monoclinic AlNbO4 (space group C2/m) was studied in GAM, where its calculated band-gap energy equals 3.55 eV.
O6 Sr3 Ta1 (space group P21/c, no. 14) was studied in HSE06 hybrid DFT, where its calculated band-gap energy equals 0.35 eV.